Simulation summary

PBEsol+DMFT predicts that MnFe$_{3}$Si$_{4}$ (R3, no. 146) (-0.8% biaxial strain parallel to (0001)) has a largest screened d-shell local moment in the paramagnetic phase of 0.554 Bohr magnetons, a largest instantaneous d-shell magnetic moment of 1.882 Bohr magnetons and a quasiparticle mass renormalisation of 1.489. PBEsol+DMFT predicts that B2 VFe has a largest screened d-shell local moment in the paramagnetic phase of 0.746 Bohr magnetons, a largest instantaneous d-shell magnetic moment of 1.877 Bohr magnetons and a quasiparticle mass renormalisation of 1.911. PBEsol+DMFT gives CoAl3 (P63/mmc) (+1.5% uniaxial strain along [0001]) a largest screened d-shell local moment in the paramagnetic phase of 0.057 Bohr magnetons, a largest instantaneous d-shell magnetic moment of 1.313 Bohr magnetons and a quasiparticle mass renormalisation of 1.116. PBEsol+DMFT predicts that B20 nickel monosilicide has a largest screened d-shell local moment in the paramagnetic phase of 0.022 Bohr magnetons, a largest instantaneous d-shell magnetic moment of 0.963 Bohr magnetons and a quasiparticle mass renormalisation of 1.118. PBEsol+DMFT gives Co$_{3}$Ni (I4/mmm, no. 139) (+2% strain applied along the [110] axis) a largest screened d-shell local moment in the paramagnetic phase of 0.985 Bohr magnetons, a largest instantaneous d-shell magnetic moment of 1.671 Bohr magnetons and a quasiparticle mass renormalisation of 2.632. PBEsol+DMFT predicts that YCuCoGe2 (I-4m2) has a largest screened d-shell local moment in the paramagnetic phase of 0.556 Bohr magnetons, a largest instantaneous d-shell magnetic moment of 1.448 Bohr magnetons and a quasiparticle mass renormalisation of 1.753. PBEsol+DMFT predicts that a (001)-oriented surface of Ti$_{4}$MnSe$_{8}$ (F$\bar{4}$3m, no. 216) (thickness t = 10.4 Å) has a largest screened d-shell local moment in the paramagnetic phase of 4.332 Bohr magnetons and a largest instantaneous d-shell magnetic moment of 4.393 Bohr magnetons. PBEsol+DMFT predicts that B2 NiAl (Pm-3m) has a largest screened d-shell local moment in the paramagnetic phase of 0.031 Bohr magnetons, a largest instantaneous d-shell magnetic moment of 0.929 Bohr magnetons and a quasiparticle mass renormalisation of 1.155. PBEsol+DMFT gives WNbC (P-3m1) a largest screened d-shell local moment in the paramagnetic phase of 0.025 Bohr magnetons, a largest instantaneous d-shell magnetic moment of 1.684 Bohr magnetons and a quasiparticle mass renormalisation of 1.040. PBEsol+DMFT predicts that TiPtAu (P4/nmm) has a largest screened d-shell local moment in the paramagnetic phase of 0.110 Bohr magnetons, a largest instantaneous d-shell magnetic moment of 1.568 Bohr magnetons and a quasiparticle mass renormalisation of 1.114. PBEsol+DMFT gives Ti$_{2}$Sn$_{3}$C$_{5}$ (R3m, no. 160) a largest screened d-shell local moment in the paramagnetic phase of 0.027 Bohr magnetons and a largest instantaneous d-shell magnetic moment of 1.470 Bohr magnetons. PBEsol+DMFT predicts that niobium (Nb) (Fddd, no. 70) has a largest screened d-shell local moment in the paramagnetic phase of 0.095 Bohr magnetons, a largest instantaneous d-shell magnetic moment of 1.736 Bohr magnetons and a quasiparticle mass renormalisation of 1.113.